At the r2SCAN level, Ba2Rh2In (space group C2/c, no. 15) shows an average Bader volume per Ba atom of 27.3 Å3, an average Bader volume per Rh atom of 26.8 Å3 and an average Bader volume per In atom of 26.5 Å3. At the r²SCAN+U level, TlFe(SO4)2 (space group R-3, no. 148) shows an average Bader volume per Tl atom of 30.8 Å3, an average Bader volume per Fe atom of 7.5 Å3, an average Bader volume per S atom of 3.5 Å3 and an average Bader volume per O atom of 15.1 Å3. At the r2SCAN level, ordered Mg0.5Zn0.5Ni2 (space group F-43m, no. 216) shows an average Bader volume per Mg atom of 5.3 Å3, an average Bader volume per Ni atom of 13.6 Å3 and an average Bader volume per Zn atom of 13.6 Å3. At the r2SCAN level, Ba2Pt6SiSb (space group C2/m, no. 12) shows an average Bader volume per Ba atom of 25.6 Å3, an average Bader volume per Pt atom of 23.7 Å3, an average Bader volume per Si atom of 10.3 Å3 and an average Bader volume per Sb atom of 21.7 Å3.